Formula; Space group; Functional; Remark; Result
scandium orthoniobate; #12; r²SCAN; -; "unit cell volume 328.8 Å³; number of formula units Z 4"
AgCu2Sn4; R-3m; PET-MAD-S 1.6 (machine-learned potential); -; "unit cell volume (hexagonal axes, 21 atoms) 450.2 Å³; volume per atom 21.44 Å³"
Ca2Cu3; #71; r2SCAN+rVV10; -; "unit cell volume 195.0 Å³; number of formula units Z 2"
PbSnS2; Fd-3m; PBEsol; -; "unit cell volume 1576 Å³; number of atoms in the cell 64; volume per atom 24.62 Å³"
CFN; Imm2; LDA; -; unit cell volume (6 atoms) 84.51 Å³
Li3AcBi2; #164; PBEsol; -; "unit cell volume 150.2 Å³; number of atoms in the cell 6"
GaAlBi2; #115; PBE; -; unit cell volume (4 atoms) 133.9 Å³
GaB3N2As2; #187; vdW-DF3-opt1; -; unit cell volume (Z = 1) 134.5 Å³
NbFeB; #141; r²SCAN; -; "unit cell volume 277.9 Å³; number of atoms in the cell 24"
NaNbS2; #194; PBEsol; -; "unit cell volume 139.9 Å³; number of atoms in the cell 8"
U3Fe5Ge2; P4/mmm; r²SCAN; -; "unit cell volume (10 atoms) 154.0 Å³; volume per atom 15.40 Å³"
Ga8P2As4BiSb; #121; PET-MAD-S 1.6 (machine-learned potential); -; unit cell volume (32 atoms) 763.6 Å³
Au2InBS4; #82; optPBE-vdW; -; unit cell volume (16 atoms) 330.3 Å³
IrVO4; P-421m; SevenNet-l3i5 (machine-learned potential); doubtful: it relaxed to a cell whose proportions differ from the given one's by over 8%; "unit cell volume (Z = 2) 128.3 Å³; volume per atom 10.69 Å³"
Ge3P4; Fd-3m; PBEsol; -; unit cell volume (56 atoms) 1074 Å³
2H-molybdenum(IV) selenide; -; revTPSS; -; "unit cell volume 125.1 Å³; number of formula units Z 2"